{"formula": "anatase-type ZrO2", "xc": "DFT (PBEsol)", "unit cell volume (12 atoms) [Å³]": 170.7}
{"formula": "tetragonal Ag4Al", "sg": "I4/m, no. 87", "xc": "r2SCAN+D4", "unit-cell volume [Å³]": 165.6, "number of formula units Z": 2, "volume per atom [Å³]": 16.56}
{"formula": "diamond cubic Si", "sg": "Fd-3m", "xc": "DFT (PBE)", "unit cell volume (8 atoms) [Å³]": 164.2}
{"formula": "Na2LiIrH6", "sg": "P-3m1", "xc": "r2SCAN meta-GGA", "unit cell volume (10 atoms) [Å³]": 116.9}
{"formula": "monoclinic BiAtCl4", "sg": "C2/c, no. 15", "xc": "r2SCAN+rVV10", "unit cell volume [Å³]": 944.2, "number of formula units Z": 4}
{"formula": "rhombohedral CsLi2Sb", "sg": "R-3m, no. 166", "xc": "DFT (PBEsol)", "unit-cell volume (hexagonal axes) [Å³]": 372.9, "number of atoms in the cell": 12, "volume per atom [Å³]": 31.08}
{"formula": "cubic Li2PtSb", "sg": "F-43m, no. 216", "xc": "r2SCAN meta-GGA", "volume of the unit cell (Z = 4) [Å³]": 251.2, "volume per atom [Å³]": 15.70}
{"formula": "CSi3", "sg": "Cm", "xc": "DFT-LDA", "unit cell volume (Z = 4) [Å³]": 233.1, "volume per atom [Å³]": 14.57}